Computed values

crystal	space group	theory	result
orthorhombic Ni4CoMn4Mg	Amm2, No. 38	r²SCAN	unit cell volume 248.4 Å³; number of atoms in the cell 20
cattierite (CoS2)	-	HSE06+D3	unit cell volume 167.8 Å³; number of atoms in the cell 12
orthorhombic Cu6TiY	Pmm2, No. 25	SevenNet-l3i5 (machine-learned potential)	cell volume V (Z = 1) 117.6 Å³; volume per atom 14.70 Å³
monoclinic SiICl	P2_1/m, No. 11	r2SCAN+D4	cell volume (6 atoms) 199.4 Å³